Compound & Space group & Case & Method & Remark & Result \\
\hline
FeInAl2 & I4/mmm & - & WC & - & DOS within ~0.2 eV of EF 0.709 states/eV per atom; Fermi-surface average of vF 2.878 10⁵ m/s; largest atomic spin magnetic moment 0.000 μ_B \\
ZrPtPdZn & Imm2 & - & TPSS & - & DOS within ~0.2 eV of EF 0.598 states/eV per atom; Fermi-surface average of vF 4.778 10⁵ m/s \\
MnFe2MgN & P4/mmm & - & r2SCAN meta-GGA & doubtful: it relaxed to a cell whose proportions differ from the given one's by over 8% & DOS within ~0.2 eV of EF 0.469 states/eV per atom; degree of spin polarisation around EF -76.69 %; VRH shear modulus G 61.45 GPa; Young's modulus (Voigt–Reuss–Hill average) 162.6 GPa; stiffness matrix element C11 285.4 GPa; stiffness matrix element C12 127.0 GPa \\
Mo4Co3Ir & Pmm2 & pressure: 2 GPa & r2SCAN meta-GGA & - & DOS within ~0.2 eV of EF 0.892 states/eV per atom \\
YAu2Ga2 (100) surface & P4/nmm & 10.6 Å slab & MS1 & - & DOS within ~0.2 eV of EF 0.490 states/eV per atom \\
β-ZrSi (100) surface & Cmcm & 9.3 Å slab & HSE06 hybrid DFT & - & DOS within ~0.2 eV of EF 0.564 states/eV per atom \\
PrAg3Sb2 & P-3m1 & - & GGA-PBEsol & - & DOS within ~0.2 eV of EF 1.262 states/eV per atom; degree of spin polarisation around EF 91.54 %; largest atomic spin magnetic moment 2.014 μ_B \\
MoPd & Pmma & - & HISS & - & DOS within ~0.2 eV of EF 0.487 states/eV per atom; Fermi-surface average of vF 5.404 10⁵ m/s \\